Cs3BiF6 (space group Pm-3n) was studied in r²SCAN, where its unit cell volume (Z = 2) equals 599.6 Å³ and its volume per atom equals 29.98 Å³.
hexagonal BaRh3Sn2 (space group P6/mmm) was studied in HSE, where its unit cell volume equals 125.2 Å³, its number of formula units Z equals 1 and its volume per atom equals 20.87 Å³.
β-Ag8SnSe6 was studied in r²SCAN, where its unit cell volume (30 atoms) equals 696.6 Å³.
Na2InGaBr4 (space group P2/m) was studied in r2SCAN+rVV10, where its unit cell volume (8 atoms) equals 233.7 Å³.
Within GGA-PBE, rhombohedral ZrNb3WC5 (space group R3m) is found to have a unit cell volume (hexagonal axes) of 340.4 Å³, a number of atoms in the cell of 30 and a volume per atom of 11.35 Å³.
Within r²SCAN, Mg3Au4Al (space group I4/mmm) is found to have a unit cell volume (Z = 2) of 273.2 Å³.
Within MACE-MPA-0 (machine-learned potential), SiBi3O7 (space group C2221) is found to have a unit cell volume (44 atoms) of 608.1 Å³.
Within MACE-MPA-0 (machine-learned potential), trigonal Zn6S3Se2Te (space group P3m1) is found to have a unit cell volume (Z = 1) of 273.9 Å³.
tetragonal CsTl4Bi2 (space group P42/mnm) was studied in r2SCAN+rVV10, where its unit cell volume equals 497.4 Å³ and its number of atoms in the cell equals 14.
Within PET-MAD-S 1.6 (machine-learned potential), Y3Zr3Sb2As4 (space group P-1) is found to have a unit cell volume (Z = 1) of 285.0 Å³.
UCu2Si2 (space group P4/nmm) was studied in GGA-PBEsol, where its unit cell volume (10 atoms) equals 152.0 Å³ and its volume per atom equals 15.20 Å³.
monoclinic RuNiSi2 (space group P21) was studied in r²SCAN, where its unit cell volume equals 96.13 Å³, its number of formula units Z equals 2 and its volume per atom equals 12.02 Å³.
Within SOGGA, hexagonal Y3FeMg5 (space group P-62m) (remark: not the ground state) is found to have a unit cell volume (Z = 1) of 216.3 Å³.
rhombohedral Ti5Ga2C3 (space group R-3m) was studied in MACE-MPA-0 (machine-learned potential), where its unit cell volume (hexagonal axes) equals 389.6 Å³, its number of atoms in the cell equals 30 and its volume per atom equals 12.99 Å³.
trigonal ScPbIO6 (space group P312) was studied in MACE-MPA-0 (machine-learned potential), where its unit cell volume (Z = 1) equals 138.6 Å³.
Within r2SCAN+rVV10, triclinic C6H18HgMnN4Sb2Se5 (space group P-1) is found to have a unit cell volume of 921.3 Å³ and a number of formula units Z of 2.
Within GGA-PBEsol, orthorhombic CoNiAg14 (space group Cmmm) is found to have a unit cell volume (Z = 2) of 508.8 Å³.
tetragonal RaBeBr4 (space group I41/a) was studied in r2SCAN+rVV10, where its unit cell volume (24 atoms) equals 749.3 Å³.
33R-silicon carbide was studied in r²SCAN, where its unit cell volume (hexagonal axes, 66 atoms) equals 681.9 Å³ and its volume per atom equals 10.33 Å³.
Within LDA, Ga6PAs3Sb2 (space group Cm) is found to have a unit cell volume (24 atoms) of 485.6 Å³.
orthorhombic Ni2AuCu (space group Cmmm) was studied in WC, where its unit cell volume equals 100.4 Å³ and its number of atoms in the cell equals 8.
rhombohedral barium hexafluorogermanate (space group R-3m) was studied in r²SCAN, where its unit cell volume (hexagonal axes, Z = 3) equals 330.5 Å³.
monoclinic Y4O (space group C2/c) was studied in r2SCAN+rVV10, where its unit cell volume (20 atoms) equals 576.6 Å³.
cubic Ag3Ga (space group Pm-3m) was studied in PET-OMat-S (machine-learned potential), where its unit cell volume (4 atoms) equals 70.09 Å³ and its volume per atom equals 17.52 Å³.